Simulation summary

optB86b-vdW run on Hf₂RhAl₃ (space group R3̄m), neutral antisite rhodium on the hafnium sublattice (Rh_Hf), cell size N_atoms = 24 finished: DOS within ~0.4 eV of EF = 0.661 states/eV per atom